DFT results

mBEEF gives orthorhombic Ta₂MoAs₆ (space group C222) a unit cell volume (Z = 2) of 295.8 Å³.